Calculated properties

r²SCAN run on As₅Pd₄Pt₁₆Se₁₁ [P1] finished: conventional cell volume (36 atoms) = 670.7 Å³, volume per atom = 18.63 Å³
r²SCAN run on InO₁₂Sc₆Y [R3̄] finished: conventional cell volume (hexagonal axes, 60 atoms) = 749.8 Å³
r²SCAN run on MnCu3P2 [R-3m] finished: conventional cell volume (hexagonal axes) = 270.2 Å³, number of formula units Z = 3
EAM (force field) run on MoW [P2₁/m] finished: conventional cell volume = 63.38 Å³, number of formula units Z = 2
rVV10 run on HgBr₂ (mercuric bromide) [P3m1] finished: conventional cell volume = 271.7 Å³, number of formula units Z = 3, volume per atom = 30.19 Å³
PBEsol run on InGaNAs [Pm] finished: conventional cell volume = 150.6 Å³, number of formula units Z = 2
r²SCAN run on Y3HfN4 [Cmmm] finished: conventional cell volume = 219.0 Å³, number of atoms in the cell = 16
PBE run on TaNbO5 [Pmm2] finished: conventional cell volume (14 atoms) = 199.1 Å³
PBEsol run on MgSi₃Sr [I4mm] finished: conventional cell volume = 209.1 Å³, number of formula units Z = 2
r2SCAN+rVV10 run on GeSb₂Se₅ [R3̄m] finished: conventional cell volume (hexagonal axes) = 601.7 Å³, number of formula units Z = 3
r²SCAN run on Ca₂GaSn [P4/mmm] finished: conventional cell volume = 106.2 Å³, number of formula units Z = 1, volume per atom = 26.55 Å³
r²SCAN run on K₆O₉Ti₂Zr [Cm] finished: conventional cell volume = 1190 Å³, number of atoms in the cell = 72, volume per atom = 16.53 Å³
r²SCAN run on B₂Co₅GeLi₂ [P4/mbm] finished: conventional cell volume (Z = 2) = 203.2 Å³
r²SCAN run on BeZn2Se2Te [P3m1] finished: conventional cell volume (6 atoms) = 136.1 Å³
r2SCAN+rVV10 run on Ba6Si2OS [C2/m] finished: conventional cell volume (20 atoms) = 679.4 Å³
PET-OMat-S+D3(BJ) (machine-learned potential) run on LiNbO3-type lithium tantalate finished: conventional cell volume (hexagonal axes) = 316.3 Å³, number of atoms in the cell = 30, volume per atom = 10.54 Å³
r²SCAN run on KPdRb [F4̄3m] finished: conventional cell volume (12 atoms) = 497.6 Å³
PBEsol run on Ag₃Se₂Te₄Tl₃ [C2/m] finished: conventional cell volume = 615.3 Å³, number of formula units Z = 2, volume per atom = 25.64 Å³
PBEsol run on AsCLa₃ [Pm3̄m] finished: conventional cell volume (Z = 1) = 127.6 Å³
LDA run on AlRuW [I4mm] finished: conventional cell volume (6 atoms) = 82.97 Å³
EAM (force field) run on Al₂Mg [Cmmm] finished: conventional cell volume (12 atoms) = 218.9 Å³
r2SCAN+rVV10 run on BiIrSe [Pmn2₁] finished: conventional cell volume = 131.5 Å³, number of formula units Z = 2, volume per atom = 21.92 Å³
r2SCAN+U run on MgNpO₆Ra₂ [Fm3̄m] finished: conventional cell volume = 608.4 Å³, number of formula units Z = 4
PET-OMat-S (machine-learned potential) run on As₂B₅Sb₃ [Imm2] finished: conventional cell volume (Z = 2) = 331.1 Å³